Simulation summary

r²SCAN+rVV10 gives orthorhombic Cu2PSe4F in C222_1, #20 a unit-cell volume of 3488 Å³ and a number of formula units Z of 20. r2SCAN predicts that YRu2O6 in P-31m has a unit-cell volume of 111.2 Å³ and a number of formula units Z of 1. HSE06 gives tetragonal NbPt6Sn in P4/mmm, #123 a volume of the conventional unit cell (8 atoms) of 127.1 Å³ and a volume per atom of 15.88 Å³. r²SCAN+rVV10 predicts that cubic Sr2PtSe in Fm-3m, #225 has a unit-cell volume of 409.9 Å³, a number of formula units Z of 4 and a volume per atom of 25.62 Å³. r2SCAN gives orthorhombic Ca2GaN in Cmcm, #63 a unit cell volume (Z = 4) of 325.1 Å³. r2SCAN predicts that hexagonal In2CN2O2 in P6_3/mmc, #194 has a unit cell volume (Z = 2) of 175.5 Å³. r²SCAN+rVV10 predicts that triclinic Zn2MnNbO6 in P1, #1 has a unit cell volume (10 atoms) of 105.9 Å³. r2SCAN predicts that tetragonal Sc2TiPtN in P4/mmm, #123 has a unit cell volume of 77.12 Å³ and a number of atoms in the cell of 5. vdW-DF-C09 predicts that hexagonal Cr3Fe3Sn2 in P-6m2, #187 has a unit cell volume of 110.2 Å³ and a number of atoms in the cell of 8. r²SCAN+D4 gives tetragonal yttrium chromate(V) (YCrO4) in I4_1/amd, #141 a volume of the unit cell of 313.7 Å³, a number of formula units Z of 4 and a volume per atom of 13.07 Å³. r²SCAN+U predicts that monoclinic ferrous phosphate (Fe3(PO4)2) in P2_1/c, #14 has a unit cell volume of 694.7 Å³ and a number of atoms in the cell of 52. PBEsol gives tetragonal LaScSi in I4/mmm, #139 a unit cell volume (12 atoms) of 292.0 Å³. PBEsol gives BN in F-43m a conventional cell volume (8 atoms) of 46.94 Å³. MACE-MPA-0 (machine-learned potential) gives monoclinic AuAg3Sn4 in C2/m, #12 a unit cell volume (Z = 2) of 385.8 Å³. PBE+U predicts that orthorhombic Zn2NbVO7 in Ima2, #46 has a volume of the unit cell of 565.8 Å³ and a number of atoms in the cell of 44. PBEsol predicts that hexagonal pentatantalum trisilicide in P6_3/mcm, #193 has a volume of the conventional unit cell of 251.8 Å³ and a number of atoms in the cell of 16. r2SCAN predicts that orthorhombic BaPdCd2 in Cmcm, #63 has a unit-cell volume (16 atoms) of 425.6 Å³ and a volume per atom of 26.60 Å³. r²SCAN+rVV10 gives orthorhombic rubidium tin trichloride (RbSnCl3) in Cmcm, #63 a unit cell volume of 600.2 Å³, a number of atoms in the cell of 20 and a volume per atom of 30.01 Å³. EAM (force field) predicts that rhombohedral PtAg2Cu3 in R3m, #160 has a volume of the unit cell (hexagonal axes) of 255.6 Å³ and a number of atoms in the cell of 18. r2SCAN predicts that tetragonal NiAu4Cd in P4/mmm, #123 has a volume of the unit cell of 100.1 Å³ and a number of formula units Z of 1. r2SCAN predicts that tetragonal SrCaTe4 in P4/nbm, #125 has a volume of the unit cell of 401.2 Å³ and a number of formula units Z of 2. r2SCAN predicts that hexagonal Y3Ge3Si2 in P-62m, #189 has a cell volume V of 166.8 Å³, a number of atoms in the cell of 8 and a volume per atom of 20.85 Å³. r2SCAN predicts that L12 YPd3 has a unit cell volume of 68.80 Å³, a number of atoms in the cell of 4 and a volume per atom of 17.20 Å³. LDA predicts that Cd2HgSTe2 in Imm2 has a unit-cell volume (Z = 2) of 364.6 Å³ and a volume per atom of 30.38 Å³.